Computed values

HfGe (Immm), (110) slab
functional: DFT-r2SCAN
surface energy γ: 1.1 J m⁻²